Calculated properties

compound; symmetry; case; functional; result
VNi2P2; #164; -; r2SCAN meta-GGA; "mean Bader basin volume V_Bader of V 9.8 Å³; mean Bader basin volume V_Bader of Ni 11.1 Å³; mean Bader basin volume V_Bader of P 16.0 Å³"
RuNi2Pt2Pd; #123; -; DFT (PBEsol); atomic volume 13.2 Å^3/atom
Rb3CrS4; #217; -; N12; magnetization M 0.12 μB per atom
RbLuCoO3; Cmcm; -; HSE06 hybrid DFT; maximum magnitude of the atomic-sphere moment μ(Co) 2.40 μ_B
ordered K0.5Na0.5ZnSb; #164; -; HSE06 hybrid DFT; calculated E_gap 1.46 eV
TiNbP; #62; -; r2SCAN meta-GGA; atomic volume 15.5 Å^3/atom
Ca2TiSn2O8; #12; calculated at 300 K; r2SCAN meta-GGA; "third-order force as a percentage of the second-order force for classical thermal displacements 16; four-phonon scattering as a percentage of all scattering of heat-carrying phonons 4; Wigner coherence term as a percentage of total κL 5"
YNiSb; #194; -; r2SCAN meta-GGA; "intraband plasma frequency 2.79 eV; Fermi velocity vF (rms) 3.83 ×10⁵ m/s; product of electrical resistivity ρ and carrier mean free path λ 27.5 ×10⁻¹⁶ Ω m²; ωp,min 2.31 eV; maximum plasma energy ħω_p 3.00 eV; electrical resistivity times electron mean free path (ρ·λ) for transport along the best axis 26.3 ×10⁻¹⁶ Ω m²"